First-principles data

Sc2SbO (space group Pmmn)
functional: r²SCAN
magnetic moment: 0.00 μB/formula unit

Ag11 Be1 Mg4 (space group I4/mmm)
functional: r²SCAN
total magnetic moment: 0.00 μB per formula unit

alpha-calcium pentafluoroaluminate
functional: r²SCAN+rVV10
total magnetic moment: 0.00 μB per formula unit

Ag1 Au4 Ni1 (space group P4/mmm)
functional: r²SCAN
total magnetic moment per formula unit: 0.00 μB

LaRu4P12 (space group Im-3)
functional: PBE
total magnetization per formula unit: 0.00 μ_B

blue vitriol (CuSO4·5H2O)
functional: PBEsol
net moment: 1.00 μB/formula unit

Mg2V3S5 (space group P-6m2)
functional: r²SCAN
total spin moment: 0.00 μB per formula unit

barium pernitride (space group I4/mmm)
functional: r²SCAN
magnetic moment per formula unit: 0.00 μB

thortveitite-type erbium disilicate
functional: HSE06
remark: other calculations of this phase find no net moment
total spin moment per formula unit: 6.00 μB

Fe1 O3 Rb2 (space group Cmcm)
functional: r²SCAN+U
magnetic moment: 0.00 μB per formula unit

Mn1 Mo2 O4 (space group Ima2)
functional: r²SCAN
total magnetic moment: 0.00 μB per formula unit

Al3 Au1 Pr1 (space group I4mm)
functional: TM
remark: another spin order may be lower
net magnetic moment: 2.21 μB/formula unit

Pd7 Pt5 (space group Cm)
functional: r²SCAN
net moment: 4.22 μB/formula unit

KCe(SO4)2·H2O (space group P21/c)
functional: r²SCAN+U
total magnetic moment: 1.00 μB per formula unit

Ni3 Pt1 (space group R-3m)
functional: r²SCAN+rVV10
total magnetic moment: 2.62 μB per formula unit

Ni1 Sb5 Y10 (space group Pmc21)
functional: r²SCAN+rVV10
total magnetic moment: 2.26 μB/formula unit